With r²SCAN, we obtain for ordered Mg1.5Zn0.5Au [P-3m1] a unit cell volume of 104.6 Å³ and a number of atoms in the cell of 6.
With PBEsol, we obtain for LuOF [R-3m] a unit cell volume (hexagonal axes) of 220.9 Å³ and a number of formula units Z of 6.
Calculations on Zn32PoO16S15 [I-4] with r2SCANh yield a conventional cell volume of 1972 Å³ and a number of atoms in the cell of 128.
With r2SCAN+SOC, we obtain for Sr3Mg3In2Ga [P-62m] a volume of the conventional unit cell of 266.8 Å³ and a number of formula units Z of 1.
With rSCAN, we obtain for full-Heusler LuNi2Sn a cell volume of 255.8 Å³ and a number of formula units Z of 4.
Calculations on aluminium antimonate [P21212] with PBE yield a unit cell volume (Z = 2) of 125.3 Å³ and a volume per atom of 10.44 Å³.
With SevenNet-l3i5 (machine-learned potential), we obtain for tin(IV) oxide [Fd-3m] a unit cell volume (48 atoms) of 739.2 Å³ and a volume per atom of 15.40 Å³.
Calculations on SnBiSbTe4 [R3m] with rev-vdW-DF2 yield a unit cell volume (hexagonal axes) of 700.3 Å³, a number of atoms in the cell of 21 and a volume per atom of 33.35 Å³.
Calculations on TiTaRuCo5 [Pmm2] with PBEsol yield a cell volume of 93.95 Å³ and a number of atoms in the cell of 8.
With r²SCAN, we obtain for BaAl2ZrO6 [R32] a cell volume (hexagonal axes, Z = 3) of 325.4 Å³.
Calculations on BaIn2Al2 [I4/mmm] with r²SCAN yield a cell volume V (Z = 2) of 267.3 Å³.
With r2SCAN+D3(BJ)-ATM, we obtain for CaScCu2Ga2 [P-3m1] a cell volume (6 atoms) of 109.0 Å³.
With LDA, we obtain for FeCo2Zn [Fm-3m] a unit cell volume of 170.1 Å³ and a number of atoms in the cell of 16.
With PBEsol, we obtain for MgZnO2 [P4/mmm] a unit cell volume of 38.41 Å³ and a number of formula units Z of 1.
With PET-OMat-S (machine-learned potential), we obtain for Ti3Ag2Al [P4/mmm] a unit cell volume (6 atoms) of 101.0 Å³ and a volume per atom of 16.83 Å³.
Calculations on Sr7CaNi2S12 [R32] with PET-OMat-S (machine-learned potential) yield a unit-cell volume (hexagonal axes) of 1552 Å³ and a number of formula units Z of 3.
With r²SCAN, we obtain for Hf3UN4 [Pm-3m] a unit cell volume of 97.99 Å³ and a number of formula units Z of 1.
Calculations on calcium monouranate [Cmmm] with r²SCAN yield a cell volume of 177.1 Å³ and a number of formula units Z of 2.
With PBEsol, we obtain for Ge2SiN4 [Pm] a cell volume (Z = 2) of 163.9 Å³ and a volume per atom of 11.71 Å³.
With r²SCAN, we obtain for zircon-type gadolinium(III) arsenate a cell volume V of 325.4 Å³ and a number of formula units Z of 4.
Calculations on Cs4MnS4 [P2/m] with r²SCAN yield a unit cell volume of 665.8 Å³ and a number of formula units Z of 2.
Calculations on Na4AuBr2Cl [P2/m] with r²SCAN yield a cell volume (Z = 1) of 203.4 Å³ and a volume per atom of 25.42 Å³.
Calculations on α-strontium metasilicate with PBE0 yield a volume of the conventional unit cell (Z = 12) of 897.0 Å³.
Calculations on PbSi3 [C2/m] with PBEsol yield a unit cell volume (16 atoms) of 385.8 Å³.